{"formula": "RuV2Cl6", "sg": "R-3", "xc": "r2SCAN+rVV10", "cell volume V (hexagonal axes, Z = 3) [Å³]": 556.5, "volume per atom [Å³]": 20.61}
{"formula": "Ti5CO2N2", "sg": "R-3m", "xc": "r2SCAN", "cell volume V (hexagonal axes, Z = 3) [Å³]": 292.5}
{"formula": "LaTi2Ga4", "sg": "I4/mmm", "xc": "PBEsol", "cell volume V (14 atoms) [Å³]": 253.0}
{"formula": "NiCo2Ge2", "sg": "P3m1", "xc": "OFR2", "cell volume V (Z = 1) [Å³]": 62.26}
{"formula": "Li7AuN2", "sg": "Cmmm", "xc": "r2SCAN", "cell volume V (Z = 2) [Å³]": 255.0, "volume per atom [Å³]": 12.75}
{"formula": "K2NbO3(OH)", "sg": "Pc", "xc": "PBE0", "cell volume V [Å³]": 449.6, "number of atoms in the cell": 32}
{"formula": "Sr2Mn2OSe2F2", "sg": "I4/mmm", "xc": "HSE06", "cell volume V [Å³]": 327.6, "number of atoms in the cell": 18, "volume per atom [Å³]": 18.20}
{"formula": "CdS", "sg": "Cmc21", "xc": "MACE-MPA-0 (machine-learned potential)", "cell volume V [Å³]": 421.0, "number of formula units Z": 8}
{"formula": "ordered In1.875Ga0.125O3", "sg": "R-3", "xc": "r2SCAN", "cell volume V (hexagonal axes, 120 atoms) [Å³]": 1547}
{"formula": "Mn3GaVSe8", "sg": "R3m", "xc": "PET-OMat-S (machine-learned potential)", "cell volume V (hexagonal axes) [Å³]": 788.8, "number of formula units Z": 3}
{"formula": "Nb8V", "sg": "I4/mmm", "xc": "r2SCAN", "cell volume V (Z = 2) [Å³]": 317.5}
{"formula": "rock-salt chromium nitride", "sg": "Fm-3m", "xc": "PBEsol", "remark": "not the ground state", "cell volume V [Å³]": 66.63, "number of formula units Z": 4, "volume per atom [Å³]": 8.328}